DFT results

hexagonal Li3Sb (P63/mmc) / LDA / unit cell volume: 147.6 Å³ / number of formula units Z: 2
rhombohedral YHf2B6 (R-3m) / PBEsol / conventional cell volume (hexagonal axes, Z = 3): 279.7 Å³
trigonal Mg4ZnHgAs4 (P3m1) / PBEsol / volume of the conventional unit cell: 206.4 Å³ / number of formula units Z: 1 / volume per atom: 20.64 Å³
monoclinic MnCu2Zn6 (C2/m) / PET-OMat-S (machine-learned potential) (remark: not the ground state) / volume of the unit cell: 248.9 Å³ / number of formula units Z: 2